Simulation summary

r2SCAN+rVV10 gives cubic BaSnO3(110)/TiO2(110) [P42/mnm], coincidence cell 2 an interface separation energy of 0.949 J/m^2, a shortest nearest-neighbor distance across the interface of 1.83 Å and an interface dipole barrier of -1.60 eV.
HSE06 hybrid DFT predicts that CoGeO3 in R32 (no spin) has a calculated band-gap energy of 0.00 eV.
r2SCAN meta-GGA gives Sc3Zr3PdTe2 in P-62m an occupation n_3d per Sc atom of 1.9, a Sc 3d-band center vs. EF (occupied states) of -1.56 eV, an occupation n_4d per Zr atom of 3.3, a Zr 4d-band center vs. EF (occupied states) of -1.78 eV, an occupation n_4d per Pd atom of 9.2 and a Pd 4d-band center vs. EF (occupied states) of -3.89 eV.
r2SCAN+rVV10 predicts that cubic YP(100)/cubic SrO(100) (remark: this method failed a lab check: work of separation) has an interface separation energy of 0.620 J/m^2.
HSE06+TS gives the K-Ag compound KAg in R-3m, No. 166 (scheme: MBD-FI, parts: layers) an interlayer binding energy at the HSE06+TS level of 66.7 meV/Å².
r2SCAN+rVV10 gives single-layer WSe2 supported on TiS2 an unrelaxed interfacial cleavage energy of 0.301 J/m^2, an out-of-plane spacing between the 2D layer and the electrode of 3.33 Å, a WF of the contact of 5.93 eV and a vacuum level with the sheet relative to that without it of -0.569 eV.
OFR2 gives Sb_S (site 2 of 4) in ordered TaW0.5Mo0.5S4 in P-6m2, No. 187 (12.5% Sb doping) a N(E) within ~0.4 eV of EF of 0.489 states/eV per atom.
r2SCAN meta-GGA gives the Ca-Ag-Au compound Ca5Ag2Au in I4/mcm, No. 140 a number of interstitial electrons per formula unit of 0.13.
r2SCAN meta-GGA predicts that Mn7FeCo16Si8 in Fm-3m has a calculated density of 7.66 g cm⁻³, an E_compound − E_competing phases of -1 meV per atom, a cohesive energy (E_coh) of 4.87 eV per atom and a total DOS at the Fermi energy of 0.24 per eV per atom.
r2SCAN meta-GGA gives the (301) face of Os4TlSb12 (osmium thallium antimonide) in Im-3, No. 204 a γ_surf of 0.87 J/m^2.
r2SCAN+rVV10 gives LiSr2YTe4 (lithium strontium yttrium telluride) in P2/m, No. 10 a calculated min. direct gap of 1.17 eV and a calculated band gap with SOC of 0.90 eV.
r2SCAN meta-GGA gives CsLiMnS2 in I-4m2 a largest spin magnetic moment in an atom-centered sphere of 4.10 μB.
HSE06 hybrid DFT gives Ta2VN3 (tantalum vanadium nitride) in Ima2, No. 46 (remark: doubtful: it includes the strain energy of another functional's geometry) a heat of formation of -1.19 eV per atom.
r2SCAN meta-GGA gives the Sc-Co-Ru compound Sc4CoRu3 in I4/mmm, No. 139 a K0 of 131 GPa.
PET-MAD-S 1.6+D3(BJ) (machine-learned potential) predicts that ordered In0.75Ga0.25Te0.5Se0.5 in R3m, No. 160 (+2.25% [1-100]/[11-20] shear strain) has a wavenumber of the lowest-lying optical phonon at the Brillouin zone centre (negative if imaginary) of 18.72 cm-1.
r2SCAN meta-GGA gives BiRuO4 in C2/c a NN Ru–O separation of 1.93 Å and a NN Bi–O separation of 2.15 Å.
r2SCAN+rVV10 predicts that orthorhombic AlGaN2(110) [wurtzite (10-10)]/monoclinic Nb2O5(001), coincidence cell 3 has an interface separation energy of 1.37 J/m^2, a shortest nearest-neighbor distance across the interface of 1.77 Å and an interface dipole barrier of -0.323 eV.
r2SCAN+rVV10 predicts that chalcopyrite cadmium germanium arsenide has a stiffness matrix element C11 of 94.8 GPa, a stiffness matrix element C12 of 49.2 GPa, a stiffness matrix element C13 of 51.6 GPa, a stiffness matrix element C33 of 83.3 GPa, a stiffness matrix element C44 of 42.4 GPa and a stiffness matrix element C66 of 39.9 GPa. When it is measured, the C11 is 94.5 GPa (tetragonal, single crystal, 298 K), the C12 is 60.5 GPa (single crystal), the C13 is 59.6 GPa (single crystal), the C33 is 86.6 GPa (single crystal), the C44 is 43.2 GPa (single crystal) and the C66 is 40.8 GPa (chalcopyrite, single crystal, 290 K, ultrasonic wave velocity).
r2SCAN meta-GGA gives the Ti-Rh-Zn compound TiRh6Zn5 in Cmmm, No. 65 a wavelength of the reflectance dip of 570 nm and a R at the reflectance dip of 51 %.
r2SCAN + SOC gives Ba3Al3P5 (barium aluminum phosphide) in R-3c, No. 167 a SOC-induced valence-band spin splitting of 0.00 meV, a VB spin-splitting coefficient α of 0.00 eV Å, a conduction-band spin splitting Δc of 0.00 meV and a spin-splitting coefficient α for conduction electrons of 0.00 eV Å.
DFT-LDA gives ordered Cd0.75Hg0.25Te (11-20) in P3m1, No. 156 (t_film = 9.2 Å) a calculated band-gap energy of 1.45 eV. Experiment gives Cd0.75Hg0.25Te (alloy, F-43m) an optical gap of 1.15 eV (film, electrodeposited as x = 0.72, annealed at 300 C with Hg loss, optical absorption).
r2SCAN+rVV10 shifted to the HSE06 gap gives Ca5As8 (calcium arsenide) in C2/m, No. 12 a RI (long-wavelength limit) of 3.22, an optical dielectric constant of 10.4, an index of refraction n for 589 nm light of 4.43, a long-wavelength birefringence of 0.208, a 589 nm birefringence of 0.591 and a direct absorption onset at α = 1 μm⁻¹ of 1.67 eV.
r2SCAN meta-GGA gives a random solid solution of Ag0.5Hf0.5 in P63/mmc, No. 194 a ΔH_mix of 120.3 meV per atom, a regular-solution interaction parameter of 0.481 eV per shared site, a calculated density of 12.19 g cm⁻³ and a V/V_Vegard − 1 of -1.1 %.
r2SCAN with HSE06 band edges predicts that Zr_Lu in Lu3ScO6 (lutetium scandium oxide) in R-3, No. 148 has a no. of unpaired e⁻ (charge +1) of 0.00, a no. of unpaired e⁻ (charge 0) of 1, a no. of unpaired e⁻ (charge -1) of 0.00 and a no. of unpaired e⁻ (charge -2) of 1.